DFT results

Task: estimate the r2SCAN+rVV10 result for Ta7Te12 [C2/m].
Answer: formation energy relative to the convex hull 66 meV per atom, E_coh per atom 5.01 eV per atom, DOS at EF 0.43 per eV per atom, unenhanced Sommerfeld coefficient γ 19.4 mJ/(mol K²), volumetric mass density 9.39 g cm⁻³ and formation energy with SOC -0.350 eV per atom

Task: estimate the r2SCAN with the coupling to phonons result for Zr (zirconium) [#166] (spin-orbit: if heavy).
Answer: γ (r2SCAN, with SOC correction if any) 6.65 mJ/(mol K²)
As measured, Zr (phase not stated) has a Sommerfeld coefficient of 2.9 mJ/(mol K²) (1.8 to 4.2 K, low-temperature calorimetry).

Q: What does r²SCAN give for Ta₃Mo₂ [#139]?
A: The formation energy relative to the convex hull is 1 meV per atom, the E_coh per atom is 7.20 eV per atom, the DOS at EF is 0.87 per eV per atom, the unenhanced Sommerfeld coefficient γ is 10.25 mJ/(mol K²), the volumetric mass density is 14.44 g cm⁻³ and the formation energy with SOC is -0.183 eV per atom.

Q: What does PBEsol+DMFT give for Fe3CoSi4 [R3] (+3.6% biaxial strain in the (0001) plane, other dimensions held)?
A: The Sommerfeld constant is 48.256 mJ/(mol K²).

Task: estimate the PBEsol+DMFT result for a (100) slab of ZrTiAg (~9 Å thick, outermost Ag replaced by Li).
Answer: Sommerfeld constant 12.768 mJ/(mol K²)

Task: estimate the r²SCAN result for PdAgZn₅ [#74].
Answer: formation energy relative to the convex hull 58 meV per atom, E_coh per atom 2.23 eV per atom, DOS at EF 0.28 per eV per atom, unenhanced Sommerfeld coefficient γ 4.62 mJ/(mol K²) and volumetric mass density 8.30 g cm⁻³

Task: estimate the r²SCAN result for La₅Pd₅Pt₂ [#12].
Answer: formation energy relative to the convex hull 78 meV per atom, E_coh per atom 5.23 eV per atom, DOS at EF 0.63 per eV per atom, unenhanced Sommerfeld coefficient γ 17.9 mJ/(mol K²), volumetric mass density 9.31 g cm⁻³ and formation energy with SOC -0.917 eV per atom

Task: estimate the r²SCAN result for Ni4Rh3Zn [I4/mmm].
Answer: formation energy relative to the convex hull 64 meV per atom, E_coh per atom 4.60 eV per atom, DOS at EF 0.83 per eV per atom, unenhanced Sommerfeld coefficient γ 15.76 mJ/(mol K²) and volumetric mass density 10.29 g cm⁻³

Q: What does r2SCAN+rVV10 give for K₂CuNbSe₄ [#70]?
A: The constant-volume heat capacity at 50 K is 89.6 J/(mol K), the constant-volume heat capacity at 100 K is 145.6 J/(mol K), the constant-volume heat capacity at 200 K is 180.0 J/(mol K), the constant-volume heat capacity at 298 K is 190.4 J/(mol K), the constant-volume heat capacity at 600 K is 196.8 J/(mol K) and the constant-volume heat capacity at 1000 K is 198.4 J/(mol K).

Task: estimate the r²SCAN result for InTa₂S₄ [#44].
Answer: formation energy relative to the convex hull 1 meV per atom, E_coh per atom 5.41 eV per atom, DOS at EF 0.32 per eV per atom, unenhanced Sommerfeld coefficient γ 5.18 mJ/(mol K²), volumetric mass density 6.48 g cm⁻³ and formation energy with SOC -1.101 eV per atom

Task: estimate the r²SCAN result for Zn₇In₆ [#166].
Answer: formation energy relative to the convex hull 60 meV per atom, E_coh per atom 1.85 eV per atom, DOS at EF 0.32 per eV per atom, unenhanced Sommerfeld coefficient γ 9.9 mJ/(mol K²) and volumetric mass density 7.09 g cm⁻³

Q: What does r²SCAN give for MnCu5Ga2 [P4/mmm]?
A: The formation energy relative to the convex hull is 34 meV per atom, the E_coh per atom is 3.65 eV per atom, the DOS at EF is 0.24 per eV per atom, the unenhanced Sommerfeld coefficient γ is 4.48 mJ/(mol K²) and the volumetric mass density is 8.45 g cm⁻³.